Simulation summary

Formula	Symmetry	Case	Method	Result
orthorhombic Al₂PAsO₈	Cmmm	-	HSE	longest P bond length in the first coordination shell 1.734 angstrom
monoclinic In₂Ga₃P₄Sb	Cm	uniaxially strained by -1.2% along [010]	r²SCAN	longest P bond length in the first coordination shell 2.563 angstrom; average strain perpendicular to the loading direction 0.288 %